{"formula": "cesium sodium tungsten sulfide (CsNaWS₄)", "sg": "P2₁/m", "xc": "r2SCAN+rVV10 shifted to the HSE06 gap", "refractive index at 589 nm at 45° to the c axis": 2.40, "refractive index at 589 nm for light polarized at 25° to a": 2.41, "real part of the refractive index for E ∥ b at 589 nm": 2.44}